DFT results

With a dielectric-dependent hybrid+SOC, we obtain for SrTiO3/YAl0.25Lu0.75O3 on NdScO3(001) (remark: this method failed a lab check: barrier for electrons) a barrier height for electrons going from SrTiO$_3$ to YAl$_{0.25}$Lu$_{0.75}$O$_3$ of 2.862 eV. Calculations on Pd$_3$S$_3$Se$_2$Te (P3m1) with r²SCAN+D3(BJ) yield a lowest zone-centre optic mode frequency (negative when imaginary) of 36.44 cm⁻¹. Calculations on AgMg (110) on a 4H-structured SiC (11$\bar{2}$0) substrate with r²SCAN+rVV10 with HSE06 band edges yield an n-type barrier height of 1.53 eV. With r²SCAN+U, we obtain for MnO$_2$ (P4$_2$/m) (T/K = 300) a phonon thermal conductivity of 47 W/mK, an isotope-pure lattice thermal conductivity (LTC) of 47 W/mK, a polycrystalline lattice thermal conductivity (100 nm grain size) of 21 W/mK, a lattice thermal diffusivity (D$_{lat}$) of 23 mm²/s, an isochoric heat capacity per unit volume of 2.03 MJ/(m³ K) and an anharmonic linewidth/frequency (heat-capacity-weighted, %) of 0.43. Measurements on MnO2 (phase not stated) find a thermal conductivity of 7.234 W/(m K) (298 K). With r²SCAN+SOC, we obtain for n-type carriers in F$_6$KP (R$\bar{3}$) a thermopower at 900 K for a doping level of 1e+18 cm⁻³ of -572 μV K⁻¹, a thermopower at 900 K for a doping level of 1e+19 cm⁻³ of -375 μV K⁻¹ and a thermopower at 900 K for a doping level of 1e+20 cm⁻³ of -187 μV K⁻¹. Calculations on Co$_4$Mn$_3$Si (I4/mmm) with the study of a magnetic slab (r²SCAN) yield a m$_{surf}$ − m$_{bulk}$ for the most magnetic element of 0.54 Bohr magnetons. With r²SCAN+U+rVV10, we obtain for Cl$_4$CoMg (P2/m) an area-normalized exfoliation energy of 12.3 meV Å⁻², an energy per atom required to isolate a layer from the bulk of 46 meV per atom, a depth of the monolayer valence band maximum below the vacuum level of 7.89 eV and an E$_{vac}$ − E$_{CBM}$ (monolayer) of 4.58 eV. With r2SCAN, we obtain for AuGaMgZn (R3m) a bare plasma frequency ω$_{pl}$ of 7.38 eV, a Fermi-surface rms average of v$_F$ of 11.9 ×10⁵ m/s, an electrical resistivity times electron MFP of 11.3 ×10⁻¹⁶ Ω m², a minimum plasma energy ħω_p of 6.00 eV, a plasma frequency along the direction where it is highest of 7.98 eV and a resistivity–mean free path product along the best axis of 9.77 ×10⁻¹⁶ Ω m². With r²SCAN+D3(BJ), we obtain for ZnN2F2 (C2/m) (at 0.5 GPa) a lowest zone-centre optic mode frequency (negative when imaginary) of 63.20 cm⁻¹. Calculations on Pt3Cu2Al (Cmmm) with r2SCAN yield a C44 of 99.0 GPa, a C55 of 102 GPa and a C66 of 107 GPa. With PBEsol, we obtain for BaHf$_3$O$_9$Sr$_2$ (P4/mmm) a theoretical min. direct gap of 3.819 eV. With r²SCAN+rVV10, we obtain for cubic SrTiO$_3$ (110) on orthorhombic Sn$_2$S$_3$ (101) a work of separation of 0.24 J/m^2, a shortest film–substrate distance of 2.63 angstrom and an interface dipole potential step ΔV of 0.04 eV.